r2SCAN gives BaAl3Si in I4mm an interband ε2 (3 eV) of 18 and an interband ε2 (5 eV) of 4.8. r2SCAN predicts that SrCu2Ge2 in P4/nmm has an interband ε2 (3 eV) of 8.0 and an interband ε2 (5 eV) of 7.6. r2SCAN predicts that Pd6InGe in P4/mmm has an interband ε2 (0.5 eV) of 36, an interband ε2 (0.75 eV) of 38, an interband ε2 (1 eV) of 28, an interband ε2 (1.25 eV) of 35, an interband ε2 (1.5 eV) of 42 and an interband ε2 (2 eV) of 37. r2SCAN gives CaAgIn3 in P21/m an interband ε2 (0.5 eV) of 70, an interband ε2 (0.75 eV) of 44, an interband ε2 (1 eV) of 35, an interband ε2 (1.25 eV) of 40, an interband ε2 (1.5 eV) of 39 and an interband ε2 (2 eV) of 27. r2SCAN+rVV10 gives NiNTe in P21/c an interband ε2 (3 eV) of 3.0 and an interband ε2 (5 eV) of 5.3. r2SCAN gives Ca2Pd12P7 in P-3 an interband ε2 (0.5 eV) of 52, an interband ε2 (0.75 eV) of 40, an interband ε2 (1 eV) of 40, an interband ε2 (1.25 eV) of 31, an interband ε2 (1.5 eV) of 25 and an interband ε2 (2 eV) of 16. r2SCAN predicts that Hf4GaN2 in Cmcm has an interband ε2 (3 eV) of 13 and an interband ε2 (5 eV) of 7.5. r2SCAN predicts that CoPt2Zn in Pmmm has an interband ε2 (0.5 eV) of 27, an interband ε2 (0.75 eV) of 26, an interband ε2 (1 eV) of 23, an interband ε2 (1.25 eV) of 23, an interband ε2 (1.5 eV) of 24 and an interband ε2 (2 eV) of 21. r2SCAN predicts that La21Mn8Sn7C12 in Fm-3m has an interband ε2 (3 eV) of 9.5 and an interband ε2 (5 eV) of 7.6. r2SCAN predicts that YbCu4Cd in F-43m has an interband ε2 (0.5 eV) of 116, an interband ε2 (0.75 eV) of 60, an interband ε2 (1 eV) of 32, an interband ε2 (1.25 eV) of 16, an interband ε2 (1.5 eV) of 11 and an interband ε2 (2 eV) of 17. r2SCAN predicts that Pd5AuAl6 in Cmmm has an interband ε2 (3 eV) of 11 and an interband ε2 (5 eV) of 5.5. r2SCAN gives CaLa3Ru in Pm-3m an interband ε2 (0.5 eV) of 78, an interband ε2 (0.75 eV) of 46, an interband ε2 (1 eV) of 28, an interband ε2 (1.25 eV) of 32, an interband ε2 (1.5 eV) of 19 and an interband ε2 (2 eV) of 14. r2SCAN gives TbPtP in P-6m2 an interband ε2 (0.5 eV) of 15, an interband ε2 (0.75 eV) of 21, an interband ε2 (1 eV) of 12, an interband ε2 (1.25 eV) of 5.9, an interband ε2 (1.5 eV) of 14 and an interband ε2 (2 eV) of 13. r2SCAN gives Ca3ZrTa3N8 in R-3m an interband ε2 (3 eV) of 9.9 and an interband ε2 (5 eV) of 3.4. r2SCAN predicts that Ga8Al in P-1 has an interband ε2 (0.5 eV) of 166, an interband ε2 (0.75 eV) of 88, an interband ε2 (1 eV) of 65, an interband ε2 (1.25 eV) of 53, an interband ε2 (1.5 eV) of 46 and an interband ε2 (2 eV) of 32. r2SCAN gives Ca4MgB3N6 in Im-3m an interband ε2 (3 eV) of 0.65 and an interband ε2 (5 eV) of 6.4. r2SCAN+rVV10 gives Ca4Bi3 in I-43d an interband ε2 (0.5 eV) of 43, an interband ε2 (0.75 eV) of 16, an interband ε2 (1 eV) of 5.2, an interband ε2 (1.25 eV) of 5.4, an interband ε2 (1.5 eV) of 3.3 and an interband ε2 (2 eV) of 1.9. r2SCAN gives Ca2Rh4Sn3 in Cmce an interband ε2 (0.5 eV) of 86, an interband ε2 (0.75 eV) of 63, an interband ε2 (1 eV) of 43, an interband ε2 (1.25 eV) of 29, an interband ε2 (1.5 eV) of 24 and an interband ε2 (2 eV) of 16. r2SCAN gives BaAu3Si in R3m an interband ε2 (3 eV) of 12 and an interband ε2 (5 eV) of 6.0. r2SCAN gives Au2CuAl in P4/mmm an interband ε2 (3 eV) of 11 and an interband ε2 (5 eV) of 5.0. r2SCAN predicts that Hf2ZnAs in P21/m has an interband ε2 (3 eV) of 15 and an interband ε2 (5 eV) of 11. r2SCAN gives NaPt3B in P6/mmm an interband ε2 (0.5 eV) of 43, an interband ε2 (0.75 eV) of 48, an interband ε2 (1 eV) of 33, an interband ε2 (1.25 eV) of 24, an interband ε2 (1.5 eV) of 27 and an interband ε2 (2 eV) of 16. r2SCAN predicts that AgZn8Ga2 in C2/m has an interband ε2 (3 eV) of 14 and an interband ε2 (5 eV) of 2.1. r2SCAN predicts that FeRhCu2 in I-4m2 has an interband ε2 (3 eV) of 15 and an interband ε2 (5 eV) of 5.7. r2SCAN gives U3Fe2C5 in I4/mmm an interband ε2 (0.5 eV) of 31, an interband ε2 (0.75 eV) of 29, an interband ε2 (1 eV) of 27, an interband ε2 (1.25 eV) of 26, an interband ε2 (1.5 eV) of 24 and an interband ε2 (2 eV) of 18. r2SCAN+rVV10 gives Pb2AsAt in R-3m an interband ε2 (0.5 eV) of 2.1, an interband ε2 (0.75 eV) of 3.9, an interband ε2 (1 eV) of 5.8, an interband ε2 (1.25 eV) of 9.2, an interband ε2 (1.5 eV) of 12 and an interband ε2 (2 eV) of 27. r2SCAN gives Pd5Sn2 in Cccm an interband ε2 (0.5 eV) of 119, an interband ε2 (0.75 eV) of 69, an interband ε2 (1 eV) of 36, an interband ε2 (1.25 eV) of 27, an interband ε2 (1.5 eV) of 22 and an interband ε2 (2 eV) of 17. r2SCAN predicts that YTa2Ru2 in I4/mmm has an interband ε2 (0.5 eV) of 73, an interband ε2 (0.75 eV) of 38, an interband ε2 (1 eV) of 32, an interband ε2 (1.25 eV) of 20, an interband ε2 (1.5 eV) of 18 and an interband ε2 (2 eV) of 18. r2SCAN predicts that Sr3Pd2O5 in Immm has an interband ε2 (3 eV) of 2.5 and an interband ε2 (5 eV) of 6.9. r2SCAN gives La2Pd4ZnGe3 in P-4m2 an interband ε2 (3 eV) of 8.1 and an interband ε2 (5 eV) of 6.8. r2SCAN gives BaAu5Ga3 in Cmcm an interband ε2 (3 eV) of 8.4 and an interband ε2 (5 eV) of 5.5. r2SCAN predicts that Pd5AgGe2 in Immm has an interband ε2 (3 eV) of 11 and an interband ε2 (5 eV) of 6.4.